Calculated properties

r²SCAN run on trigonal LaRh2O6 (space group #162) (remark: without LO-TO splitting) finished: maximum zone-center phonon frequency (no LO-TO splitting) = 666 cm^-1
r²SCAN run on Au2Zn2Sn (space group I4/mmm) finished: plasma frequency = 6.91 eV, root-mean-square Fermi velocity = 11.3 ×10⁵ m/s, resistivity–mean free path product (ρλ) = 12.0 ×10⁻¹⁶ Ω m², ω_p,min = 5.09 eV, maximum plasma energy ħω_p = 7.66 eV, resistivity–mean free path product along the best axis = 10.1 ×10⁻¹⁶ Ω m²
r²SCAN+rVV10 run on YBi2 (space group I4/mcm) finished: optical reflectivity R at 450 nm = 51 %, optical reflectivity R at 550 nm = 50 %, optical reflectivity R at 633 nm = 52 %, optical reflectivity R at 650 nm = 53 %
DFT-LDA run on KIrS2, (11-20) thin film, ca. 11 Å thick, in the ordered crystal's own setting, outermost K sites occupied by Cs finished: ionization potential = 2.9 eV
r²SCAN+rVV10 run on hexagonal La3AgSiTe7 (space group #173) finished: K_0 = 47 GPa
r²SCAN run on trigonal Mn3Se2S4 (space group #156) (remark: the magnetic order is undecided) finished: magnetic moment = 1.0 μ_B/atom
r²SCAN+rVV10 run on triclinic (N2H5)2(C2N8) (space group #2) finished: energy above hull (E_hull) = 240 meV per atom, E_coh per atom = 4.00 eV atom⁻¹, crystal density = 1.61 g/cc
r²SCAN run on cubic Ni8PdS8 (space group #225) finished: elastic modulus c11 = 129 GPa, elastic modulus c12 = 90.6 GPa, elastic modulus c44 = 35.1 GPa
r²SCAN shifted to the HSE06 gap run on K2AgAuF6 (space group I4/mmm) finished: n(E ⊥ c) at 589 nm = 0.77, index of refraction for c-polarized light (589 nm) = 1.75
r²SCAN run on orthorhombic Cs2HgClBr3 (space group #71), under biaxial strain of +1% in the (100) plane, other dimensions fixed finished: static k value = 11
r²SCAN run on Ba6ZnRu2O12 (space group C2/m) finished: elastic modulus c11 = 162 GPa, elastic modulus c12 = 47.2 GPa, elastic modulus c13 = 76.5 GPa, elastic modulus c22 = 168 GPa, elastic modulus c23 = 76.2 GPa, elastic modulus c33 = 182 GPa
r²SCAN+rVV10 run on monoclinic C5H7AgO2 (space group #14) finished: energy above hull (E_hull) = 188 meV per atom, E_coh per atom = 4.55 eV atom⁻¹, crystal density = 2.64 g/cc
r²SCAN run on Sr2Mg (space group P4/mmm) finished: calculated electronic band gap = 0.0 eV
r²SCAN+rVV10 run on tetragonal C29H28O4 (space group #82) finished: CBM effective mass = 7.50 m_0
r²SCAN run on monoclinic TlBi2NpO8 (space group #12) finished: magnetic moment = 0.0 μ_B/atom
r²SCAN run on CaRuB (space group P-6m2) finished: reflectance trough wavelength = 420 nm, dip reflectance = 43 %